We ran MACE-MPA-0+D3(BJ) (machine-learned potential) on cubic AlP and found that its cell volume is 161.0 Å³, its number of atoms in the cell is 8 and its volume per atom is 20.13 Å³.
When tetragonal Y₂Sc₄Sn₃O₂ in I4/mmm, #139 is calculated with r²SCAN+D3(BJ), the volume of the conventional unit cell (Z = 2) is 457.5 Å³ and the volume per atom is 20.80 Å³.